PBEsol predicts that Ca3 O8 P1 Sb1 [R3m] has a cell volume (hexagonal axes, Z = 3) of 507.7 Å³ and a volume per atom of 13.02 Å³.
LDA predicts that Hg1 S1 Se1 Zn1 [P3m1] has a unit cell volume (4 atoms) of 92.81 Å³.
AM05 gives MgTiGa2 [P4/mmm] a conventional cell volume of 63.74 Å³ and a number of formula units Z of 1.
MEAM (force field) gives Co6 Fe1 Mn1 [Pmmm] a conventional cell volume (Z = 1) of 90.02 Å³.
r²SCAN gives Al6 Au1 Ni1 Y2 [P4mm] a unit-cell volume (Z = 1) of 185.8 Å³.
r²SCAN gives Mn3Ru3Sn2 [P-6m2] a volume of the unit cell of 124.5 Å³, a number of atoms in the cell of 8 and a volume per atom of 15.56 Å³.
MACE-MPA-0+D3(BJ) (machine-learned potential) gives I2 O1 Th1 [Cm] a cell volume V of 226.9 Å³, a number of formula units Z of 2 and a volume per atom of 28.36 Å³.
PBEsol gives Al1 Hg1 Li2 [P4/mmm] a cell volume V of 63.88 Å³, a number of atoms in the cell of 4 and a volume per atom of 15.97 Å³.